DFT results

Te2SO7 (Pmn2_1) was studied in r²SCAN+rVV10 and r²SCAN (remark: signs depend on the cell's orientation), where its piezoelectric stress coefficient (e15) equals -0.70 C/m², its piezoelectric stress coefficient (e24) equals 0.45 C/m², its piezoelectric stress coefficient (e31) equals 0.44 C/m², its piezoelectric stress coefficient (e32) equals 0.78 C/m² and its piezoelectric stress coefficient (e33) equals 1.36 C/m².

CaZrO3 (R3c) was studied in DFT (r2SCAN) (remark: signs depend on the cell's orientation), where its piezoelectric stress coefficient (e15) equals 1.20 C/m², its piezoelectric stress coefficient (e22) equals 0.42 C/m², its piezoelectric stress coefficient (e31) equals -0.01 C/m² and its piezoelectric stress coefficient (e33) equals 1.86 C/m².

BaAl(BO3)F2 (P-62c) was studied in DFT (r2SCAN) (remark: signs depend on the cell's orientation), where its piezoelectric stress coefficient (e11) equals 0.13 C/m².

Within DFT (r2SCAN), TlVO2(SO4)·3H2O (P2_1) (remark: signs depend on the cell's orientation) is found to have a piezoelectric stress coefficient (e14) of 0.03 C/m², a piezoelectric stress coefficient (e16) of -0.15 C/m², a piezoelectric stress coefficient (e21) of -0.09 C/m², a piezoelectric stress coefficient (e22) of -0.26 C/m², a piezoelectric stress coefficient (e23) of -0.17 C/m² and a piezoelectric stress coefficient (e25) of 0.11 C/m².

Al2SiTe (I-42d) was studied in r²SCAN+rVV10 and r²SCAN (remark: signs depend on the cell's orientation), where its piezoelectric stress coefficient (e14) equals 0.16 C/m² and its piezoelectric stress coefficient (e36) equals 0.17 C/m².

Pb4ZrTi3O12 (I4mm) was studied in DFT (r2SCAN) (remark: signs depend on the cell's orientation), where its piezoelectric stress coefficient (e15) equals -4.79 C/m², its piezoelectric stress coefficient (e31) equals -1.13 C/m² and its piezoelectric stress coefficient (e33) equals -3.11 C/m².

Within r²SCAN+rVV10 and r²SCAN, γ-GaSe (remark: signs depend on the cell's orientation) is found to have a piezoelectric stress coefficient (e15) of 0.03 C/m², a piezoelectric stress coefficient (e22) of -0.16 C/m², a piezoelectric stress coefficient (e31) of 0.01 C/m² and a piezoelectric stress coefficient (e33) of 0.03 C/m².

Sr2ZnBiSb (Cmc2_1) was studied in r²SCAN+rVV10 and r²SCAN (remark: signs depend on the cell's orientation), where its piezoelectric stress coefficient (e15) equals -0.04 C/m², its piezoelectric stress coefficient (e24) equals -0.28 C/m², its piezoelectric stress coefficient (e31) equals -0.14 C/m², its piezoelectric stress coefficient (e32) equals -0.54 C/m² and its piezoelectric stress coefficient (e33) equals 0.82 C/m².